ScPSe<sub>2</sub>S<sub>2</sub> in P-1 was studied in r2SCAN+rVV10, where its hole effective mass m<sub>h</sub>* at 14° to the [1−1−1] axis equals 1.0 mₑ, its hole effective mass m<sub>h</sub>* at 25° to the [11−1] axis equals 1.5 mₑ and its hole effective mass m<sub>h</sub>* at 20° to the [101] axis equals 4.7 mₑ.
Within r2SCAN+rVV10, Li<sub>2</sub>ScNpCl<sub>8</sub> in P2/m is found to have a hole effective mass along [101] of 1.7 mₑ.
Within DFT (r2SCAN), PbMgZnF<sub>6</sub> in P-31c is found to have an in-plane (ab) hole effective mass of 1.5 mₑ and a m<sub>h</sub>* along c of 1.1 mₑ.
Within r2SCAN+U+rVV10, Tutton salt (NH<sub>4</sub>)<sub>2</sub>Be<sub>2</sub>NiF<sub>8</sub>·6H<sub>2</sub>O is found to have a m<sub>h</sub>* along a of 6.8 mₑ.
BaLaCuTeSe<sub>2</sub> in Cmcm was studied in r2SCAN+rVV10, where its m<sub>h</sub>* along a equals 0.32 mₑ, its m<sub>h</sub>* along c equals 1.3 mₑ and its m*<sub>h</sub>,b equals 3.5 mₑ.
Cs2CoPd2S4 in Fmmm was studied in r2SCAN+rVV10, where its m*<sub>h</sub>,b equals 44 mₑ.
CmI2Br in C2/m was studied in r2SCAN+rVV10, where its hole effective mass along [101] equals 0.63 mₑ, its hole effective mass m<sub>h</sub>* at 3° to the [10−1] axis equals 2.8 mₑ and its m*<sub>h</sub>,b equals 2.8 mₑ.
NaLa5S8 in I-4 was studied in DFT (r2SCAN), where its in-plane (ab) hole effective mass equals 1.0 mₑ and its m<sub>h</sub>* along c equals 5.3 mₑ.
C<sub>22</sub>H<sub>46</sub>N<sub>6</sub>S<sub>2</sub> in P-1 was studied in r2SCAN+rVV10, where its hole effective mass m<sub>h</sub>* at 12° to the [011] axis equals 34 mₑ and its hole effective mass m<sub>h</sub>* at 15° to the [01−1] axis equals 41 mₑ.
Within DFT (r2SCAN), CMTC in I-4 is found to have an in-plane (ab) hole effective mass of 21 mₑ and a m<sub>h</sub>* along c of 7.3 mₑ.
Rb<sub>6</sub>Ta<sub>4</sub>S<sub>25</sub> in C2/c was studied in r2SCAN+rVV10, where its m<sub>h</sub>* (25° from c*) equals 42 mₑ.
Tl2HgThBr6 in R3 was studied in r2SCAN+rVV10, where its in-plane (ab) hole effective mass equals 5.2 mₑ and its m<sub>h</sub>* along c equals 1.5 mₑ.